Calculated properties

tetragonal Sc4Mg3Ni in P4/mmm by r2SCAN → convex hull distance ΔE_hull 23 meV atom⁻¹, cohesive energy of the solid 3.37 eV per atom, density of states at the Fermi energy 0.78 per eV per atom, band-structure Sommerfeld coefficient γ_band 14.80 mJ/(mol K²), ρ_calc 3.01 g/cm^3
La5RhAu2N in Cmc21 by r2SCAN → convex hull distance ΔE_hull 25 meV atom⁻¹, cohesive energy of the solid 5.01 eV per atom, density of states at the Fermi energy 0.61 per eV per atom, band-structure Sommerfeld coefficient γ_band 13.05 mJ/(mol K²), ρ_calc 7.98 g/cm^3, formation energy with SOC -0.938 eV per atom
monoclinic Ba6Sb2PS in P2_1/c by r2SCAN+rVV10 → convex hull distance ΔE_hull 68 meV atom⁻¹, cohesive energy of the solid 3.98 eV per atom, density of states at the Fermi energy 0.36 per eV per atom, band-structure Sommerfeld coefficient γ_band 8.4 mJ/(mol K²), ρ_calc 4.56 g/cm^3, formation energy with SOC -1.429 eV per atom
monoclinic La5As4Se in C2/m by r2SCAN+rVV10 → convex hull distance ΔE_hull 1 meV atom⁻¹, cohesive energy of the solid 5.58 eV per atom, density of states at the Fermi energy 0.24 per eV per atom, band-structure Sommerfeld coefficient γ_band 5.6 mJ/(mol K²), ρ_calc 6.11 g/cm^3
CaPdAg4 in F-43m by r2SCAN → convex hull distance ΔE_hull 73 meV atom⁻¹, cohesive energy of the solid 3.13 eV per atom, density of states at the Fermi energy 0.26 per eV per atom, band-structure Sommerfeld coefficient γ_band 3.72 mJ/(mol K²), ρ_calc 8.34 g/cm^3
monoclinic lanthanum disilicide (LaSi2) in C2/m by r2SCAN → convex hull distance ΔE_hull 91 meV atom⁻¹, cohesive energy of the solid 5.04 eV per atom, density of states at the Fermi energy 0.23 per eV per atom, band-structure Sommerfeld coefficient γ_band 1.62 mJ/(mol K²), ρ_calc 4.78 g/cm^3 [experiment: LaSi2 (I41/amd): density = 5.14 g/cm³ (X-ray); LaSi2 (ThSi2 type, I41/amd): Sommerfeld coefficient = 6 mJ/(mol K²) (polycrystal)]
monoclinic BaBi2Sb in C2/m by r2SCAN+rVV10 → convex hull distance ΔE_hull 76 meV atom⁻¹, cohesive energy of the solid 3.10 eV per atom, density of states at the Fermi energy 0.37 per eV per atom, band-structure Sommerfeld coefficient γ_band 3.52 mJ/(mol K²), ρ_calc 8.04 g/cm^3, formation energy with SOC -0.577 eV per atom
triclinic KPu2Br8 in P-1 by r2SCAN+rVV10 → convex hull distance ΔE_hull 32 meV atom⁻¹, cohesive energy of the solid 3.61 eV per atom, density of states at the Fermi energy 0.63 per eV per atom, band-structure Sommerfeld coefficient γ_band 16.3 mJ/(mol K²), ρ_calc 5.05 g/cm^3, formation energy with SOC -1.772 eV per atom
orthorhombic La2Sn3Bi3 in Pmmm by r2SCAN+rVV10 → convex hull distance ΔE_hull 62 meV atom⁻¹, cohesive energy of the solid 3.91 eV per atom, density of states at the Fermi energy 0.70 per eV per atom, band-structure Sommerfeld coefficient γ_band 13.28 mJ/(mol K²), ρ_calc 8.99 g/cm^3, formation energy with SOC -0.598 eV per atom
orthorhombic HfTiRu in Amm2 by r2SCAN → convex hull distance ΔE_hull 48 meV atom⁻¹, cohesive energy of the solid 6.31 eV per atom, density of states at the Fermi energy 0.70 per eV per atom, band-structure Sommerfeld coefficient γ_band 4.92 mJ/(mol K²), ρ_calc 10.75 g/cm^3, formation energy with SOC -0.538 eV per atom
monoclinic TiNb6In2 in C2/m by r2SCAN → convex hull distance ΔE_hull 67 meV atom⁻¹, cohesive energy of the solid 5.38 eV per atom, density of states at the Fermi energy 0.78 per eV per atom, band-structure Sommerfeld coefficient γ_band 16.47 mJ/(mol K²), ρ_calc 8.24 g/cm^3
tetragonal TaPd12Sn3 in P4/mmm by r2SCAN → convex hull distance ΔE_hull 0.0 meV atom⁻¹, cohesive energy of the solid 4.69 eV per atom, density of states at the Fermi energy 0.16 per eV per atom, band-structure Sommerfeld coefficient γ_band 5.9 mJ/(mol K²), ρ_calc 11.91 g/cm^3, formation energy with SOC -0.498 eV per atom